Q: What does r2SCAN give for a (101) slab of Nd1 Ni1 Sb2 in P4/nmm, no. 129?
A: The adsorption energy of whole CO in r2SCAN is -1.71 eV.